DFT results

the Boltzmann equation for a metal (r2SCAN, scaled by Ziman's formula, with PBEsol's spin-orbit correction) predicts that Zr5AlPb3 (P63/mcm) has a ρph(77 K) from Ziman's formula (r2SCAN, with any SOC correction) of 15.38 μΩ cm. the Boltzmann equation for a metal (r2SCAN, scaled by Ziman's formula, with PBEsol's spin-orbit correction) predicts that Ta4MoC4 (I4/m) has a ρph(77 K) from Ziman's formula (r2SCAN, with any SOC correction) of 3.80 μΩ cm. the Boltzmann equation for a metal (r2SCAN, scaled by Ziman's formula, with PBEsol's spin-orbit correction) predicts that Ta2BC (R-3m) (spin-orbit: if heavy) has a ρph(77 K) from Ziman's formula (r2SCAN, with any SOC correction) of 2.82 μΩ cm. the Boltzmann equation for a metal (r2SCAN, scaled by Ziman's formula, with PBEsol's spin-orbit correction) gives CeNi2Al (P63/mmc) a ρph(77 K) from Ziman's formula (r2SCAN, with any SOC correction) of 5.03 μΩ cm. the Boltzmann equation for a metal (r2SCAN, scaled by Ziman's formula, with PBEsol's spin-orbit correction) gives Hf2CdC (P63/mmc) (spin-orbit: if heavy) a ρph(77 K) from Ziman's formula (r2SCAN, with any SOC correction) of 3.20 μΩ cm. the Boltzmann equation for a metal (r2SCAN, scaled by Ziman's formula, with PBEsol's spin-orbit correction) predicts that TiTc2Sb (Fm-3m) has a ρph(77 K) from Ziman's formula (r2SCAN, with any SOC correction) of 1.48 μΩ cm.